DFT (r2SCAN) gives NbNi12Ge3 (P4/mmm) a reflectance (λ = 450 nm) of 58 %, a reflectance (λ = 550 nm) of 61 %, a reflectance (λ = 633 nm) of 68 % and a reflectance (λ = 650 nm) of 68 %.
DFT (r2SCAN) gives AlZnLa2 (P4/mmm, No. 123) a reflectance (λ = 450 nm) of 66 %, a reflectance (λ = 550 nm) of 60 %, a reflectance (λ = 633 nm) of 58 % and a reflectance (λ = 650 nm) of 59 %.
DFT (r2SCAN) gives Rh5La2P2 (P4/mmm, No. 123) a reflectance (λ = 450 nm) of 49 %, a reflectance (λ = 550 nm) of 54 %, a reflectance (λ = 633 nm) of 55 % and a reflectance (λ = 650 nm) of 55 %.
DFT (r2SCAN) gives BaPt6B4 (P-3m1) a reflectance (λ = 450 nm) of 37 %, a reflectance (λ = 550 nm) of 47 %, a reflectance (λ = 633 nm) of 49 % and a reflectance (λ = 650 nm) of 47 %.
DFT (r2SCAN) gives PtPdRhFe (I-4m2, No. 119) a reflectance (λ = 450 nm) of 68 %, a reflectance (λ = 550 nm) of 67 %, a reflectance (λ = 633 nm) of 68 % and a reflectance (λ = 650 nm) of 68 %.
DFT (r2SCAN) predicts that HfY2Si2 (P4/mbm, No. 127) has a reflectance (λ = 450 nm) of 44 %, a reflectance (λ = 550 nm) of 47 %, a reflectance (λ = 633 nm) of 43 % and a reflectance (λ = 650 nm) of 44 %.
DFT (r2SCAN) gives TaFe4In (F-43m) a reflectance (λ = 450 nm) of 52 %, a reflectance (λ = 550 nm) of 56 %, a reflectance (λ = 633 nm) of 54 % and a reflectance (λ = 650 nm) of 54 %.
DFT (r2SCAN) gives Rh6Sc2P (Fm-3m, No. 225) a reflectance (λ = 450 nm) of 50 %, a reflectance (λ = 550 nm) of 61 %, a reflectance (λ = 633 nm) of 60 % and a reflectance (λ = 650 nm) of 60 %.